DFT results

- La2Ni3ZnSn4 (P-4m2): r2SCAN average QTAIM charge of La 1.51 e, average QTAIM charge of Ni -0.62 e, average QTAIM charge of Zn -0.11 e, average QTAIM charge of Sn -0.26 e